First-principles data

Mg1 Pb1 Se1 Te1 in R3m by GGA-PBEsol => minimum optical phonon frequency ω_min at the Γ point (imaginary modes negative) 65.52 cm^-1
tungsten niobium carbide W2NbC3 in P-6m2 by r²SCAN => minimum optical phonon frequency ω_min at the Γ point (imaginary modes negative) 132.9 cm^-1, 300 K lattice-scattering resistivity in the basal plane 19.38 μΩ cm, ρph(300 K) along c 82.08 μΩ cm, electron-phonon coupling strength λ 0.392, electronic mean free path at room temperature 6.175 nm